Br_i diffusion in bixbyite In2O3 (charge state +1) was studied in RPA+ on HSE06's orbitals (remark: this method missed its lab check), where its energy barrier for migration in three dimensions equals 1.18 eV. The Zn–vacancy pair moving on the Ga sublattice in zincblende GaAs [F-43m, No. 216] (charge state -4) was studied in r2SCAN (remark: The guest and the vacancy have formal charges of one sign, so they may repel, and be kept together only by the definition), where its 3D migration energy barrier Em equals 2.03 eV and its highest saddle-point energy for solute jumps equals 1.61 eV. Within r2SCAN, Si_i diffusion in tetragonal ZrO2 [P4_2/nmc, No. 137] (charge state +4) (remark: The lowest form's or the saddle's largest moves, in the smaller cell and then in HSE06, add up to over 0.8 Å, so HSE06's value is less sure) is found to have a 3D migration energy barrier Em of 2.45 eV. Ag migration by the interstitial mechanism in GeO2 (α-quartz, charge +1) was studied in RPA+ on HSE06's orbitals (remark: this method missed its lab check), where its migration energy barrier in the [0 0 1] direction equals 0.16 eV.